Computed values

compound	space group	functional	result
Al2AsSb	P-4m2	PET-OMat-S (machine-learned potential)	second-order elastic constant C44 41.96 GPa; ν (Hill average) 0.260; HV (empirical estimate) 4.971 GPa; longitudinal wave velocity of the polycrystalline aggregate 5.108 km/s; isotropic aggregate VS 2.910 km/s; Debye temperature from elastic wave velocities 321.9 K
Na2RuNbO6	P21/c	r²SCAN	ρ_calc 4.95 g/cm^3; E_hull (compound itself excluded from the hull) 10 meV/atom; cohesive energy 5.26 eV/atom